As2 Cs1 I2 Rb7 in Pm by DFT (PBEsol) → unit cell volume 613.7 Å³, number of atoms in the cell 12
Al1 Ce2 Fe1 O6 in P4/mmm by PET-OMat-S (machine-learned potential) → unit cell volume (10 atoms) 113.7 Å³, volume per atom 11.37 Å³
HfSe2 in P63/mmc by rev-vdW-DF2 → unit cell volume 149.0 Å³, number of formula units Z 2
La2 Ni4 Tl3 Zn1 in P-4m2 by DFT (r2SCAN) → unit cell volume (Z = 1) 203.2 Å³
Rh3 Y7 in P6_3mc by DFT (r2SCAN) → unit cell volume 520.4 Å³, number of atoms in the cell 20, volume per atom 26.02 Å³
CaZn2O3 in I-4m2 by MACE-MPA-0 (machine-learned potential) → unit cell volume (Z = 2) 168.9 Å³
Ag1 Au2 Pd1 in P4/mmm by DFT (r2SCAN) → unit cell volume 66.96 Å³, number of formula units Z 1
As1 In4 Sb3 in P-43m by DFT (PBEsol) → unit cell volume (8 atoms) 263.9 Å³